DFT results

Compound & Space group & Theory & Result \\
\hline
intermetallic ReCoIr4 & Amm2 & r2SCAN & unit cell volume 165.1 Å³; number of atoms in the cell 12 \\
beta-cristobalite-type GeO2 & I-42d & LDA & unit cell volume 185.5 Å³; number of atoms in the cell 12; volume per atom 15.46 Å³ \\
Ge2SbAuTe5 & P3m1 & PET-OMat-S (machine-learned potential) & unit cell volume (Z = 1) 253.1 Å³; volume per atom 28.13 Å³ \\
PdSn2 & I4/mcm & PBEsol & unit cell volume 247.1 Å³; number of formula units Z 4; volume per atom 20.59 Å³ \\
GaAl3Sb4 (gallium aluminum antimonide) & Pmm2 & PBEsol & unit cell volume 232.2 Å³; number of formula units Z 1 \\
intermetallic ThCo2Be2 & I4/mmm & PBEsol & unit cell volume (10 atoms) 132.0 Å³ \\
Mg2Cd3Se4Te & Imm2 & PBEsol & unit cell volume 568.0 Å³; number of formula units Z 2; volume per atom 28.40 Å³ \\
chalcopyrite AlAgS2 & I-42d & HSE06 & unit cell volume (Z = 4) 342.6 Å³ \\